Formula	Space group	Method	Result	measured
Au	I4/mmm, no. 139	DFT (r2SCAN)	distance to the convex hull 9 meV per atom; atomisation energy per atom 3.41 eV atom⁻¹; Fermi-level density of states 0.27 per eV per atom; γ$_{band}$ 0.63 mJ/(mol K²); ρ 18.45 g/cm^3; DFT+SOC formation energy 0.010 eV atom⁻¹	Au (Fm-3m): cohesive energy 3.78 eV per atom (at 0 K), Sommerfeld coefficient 0.729 mJ/(mol K²) (critically evaluated literature value); Au (fcc, Fm-3m): density 19.32 g/cm³ (273 K)
TiW$_{3}$	Fm$\bar{3}$m, no. 225	DFT (r2SCAN)	distance to the convex hull 35 meV per atom; atomisation energy per atom 7.19 eV atom⁻¹; Fermi-level density of states 0.78 per eV per atom; γ$_{band}$ 7.36 mJ/(mol K²); ρ 15.77 g/cm^3; DFT+SOC formation energy -0.031 eV atom⁻¹	-
Zr$_{3}$Co$_{8}$Ir	R3m, no. 160	DFT (r2SCAN)	distance to the convex hull 72 meV per atom; atomisation energy per atom 5.42 eV atom⁻¹; Fermi-level density of states 0.72 per eV per atom; γ$_{band}$ 20.3 mJ/(mol K²); ρ 9.63 g/cm^3; DFT+SOC formation energy -0.248 eV atom⁻¹	-
Pt2IrTe6	P-31m	r2SCAN+rVV10	distance to the convex hull 0.0 meV per atom; atomisation energy per atom 4.29 eV atom⁻¹; Fermi-level density of states 0.18 per eV per atom; γ$_{band}$ 3.69 mJ/(mol K²); ρ 10.07 g/cm^3; DFT+SOC formation energy -0.398 eV atom⁻¹	-
La8Rh5Cu	I-4	DFT (r2SCAN)	distance to the convex hull 5 meV per atom; atomisation energy per atom 5.11 eV atom⁻¹; Fermi-level density of states 0.27 per eV per atom; γ$_{band}$ 8.8 mJ/(mol K²); ρ 7.63 g/cm^3	-
Sc2ZrCu9	R-3m	DFT (r2SCAN)	distance to the convex hull 50 meV per atom; atomisation energy per atom 4.23 eV atom⁻¹; Fermi-level density of states 0.79 per eV per atom; γ$_{band}$ 22.3 mJ/(mol K²); ρ 7.38 g/cm^3	-
LaIrAs	I41md	DFT (r2SCAN)	distance to the convex hull 56 meV per atom; atomisation energy per atom 5.81 eV atom⁻¹; Fermi-level density of states 0.52 per eV per atom; γ$_{band}$ 3.66 mJ/(mol K²); ρ 10.14 g/cm^3; DFT+SOC formation energy -1.159 eV atom⁻¹	-
LaRhAuAl$_{2}$	P4/nmm, no. 129	DFT (r2SCAN)	distance to the convex hull 38 meV per atom; atomisation energy per atom 4.91 eV atom⁻¹; Fermi-level density of states 0.50 per eV per atom; γ$_{band}$ 5.95 mJ/(mol K²); ρ 8.28 g/cm^3; DFT+SOC formation energy -0.940 eV atom⁻¹	-
La$_{2}$Pd$_{3}$AuSn$_{4}$	P$\bar{4}$m2, no. 115	DFT (r2SCAN)	distance to the convex hull 0.0 meV per atom; atomisation energy per atom 4.49 eV atom⁻¹; Fermi-level density of states 0.45 per eV per atom; γ$_{band}$ 10.5 mJ/(mol K²); ρ 9.14 g/cm^3; DFT+SOC formation energy -0.828 eV atom⁻¹	-
K$_{3}$Ce$_{3}$GeSe$_{8}$	R$\bar{3}$m, no. 166	r2SCAN+rVV10	distance to the convex hull 103 meV per atom; atomisation energy per atom 4.36 eV atom⁻¹; Fermi-level density of states 0.99 per eV per atom; γ$_{band}$ 35.1 mJ/(mol K²); ρ 4.42 g/cm^3	-
CaIr3Si2	P6/mmm	DFT (r2SCAN)	distance to the convex hull 62 meV per atom; atomisation energy per atom 6.31 eV atom⁻¹; Fermi-level density of states 0.32 per eV per atom; γ$_{band}$ 4.56 mJ/(mol K²); ρ 11.44 g/cm^3; DFT+SOC formation energy -0.825 eV atom⁻¹	-
Nd$_{8}$CoGa$_{3}$	P6$_{3}$mc, no. 186	DFT (r2SCAN)	distance to the convex hull 0.0 meV per atom; Fermi-level density of states 0.25 per eV per atom; γ$_{band}$ 7.2 mJ/(mol K²); ρ 7.10 g/cm^3; net non-4f magnetic moment 0.05 μB per formula unit	-